We ran DFT-PBEsol on Ti2NbGe3 (space group P-6m2) and found that its unit cell volume is 96.22 Å³ and its number of formula units Z is 1.
When MgZnSSe (space group P3m1) is calculated with WC, the unit cell volume is 92.41 Å³, the number of formula units Z is 1 and the volume per atom is 23.10 Å³.